DFT results

When intermetallic FeCo5Ga6 (Immm) is calculated with r2SCAN meta-GGA, the average partial charge on iron by Bader partitioning is -0.12 e, the average partial charge on cobalt by Bader partitioning is -0.32 e and the average partial charge on gallium by Bader partitioning is 0.29 e.
When Rb2MnI5Br (I4mm) is calculated with GGA-PBEsol (remark: without LO-TO splitting), the maximum zone-center phonon frequency (no LO-TO splitting) is 242 cm⁻¹.
When ZnInGaTe4 (I-4) (at 600 K) is calculated with r2SCAN+rVV10, the frequency at which the normalised accumulated lattice thermal conductivity reaches 50% is 30 cm⁻¹ and the frequency at which the normalised accumulated lattice thermal conductivity reaches 90% is 62 cm⁻¹.
When delafossite CuAlO2 (R-3m) (+2% uniaxial strain along [0001]) is calculated with DFT-LDA, the computed minimum direct band gap is 2.557 eV.
When intermetallic TiNbMoAl (P4mm) is calculated with r2SCAN meta-GGA, the wavelength at the reflectance minimum is 410 nm and the reflectance at the dip minimum is 54 %.
When the potassium cobalt fluoride K3Co2F7 (C2) is calculated with r2SCAN+U and HSE06, the high-frequency dielectric constant is 2.14, the ionic dielectric constant is 4.60, the optical index n is 1.46, the optical anisotropy Δn is 0.008, the reflectivity below the band gap is 0.035 and the electronic polarisability is 11.5 Å³ per formula unit.
We ran r2SCAN+rVV10 on the (101) surface of ZnGaAlSe4 (I-4) and found that its γ_surf is 0.61 J/m^2.
When the strontium tantalum oxide SrTa2O6 (P4/mmm) (under biaxial strain of +2% in the (001) plane) is calculated with HSE06 hybrid DFT, the strain along the (001) plane normal is -0.961 %.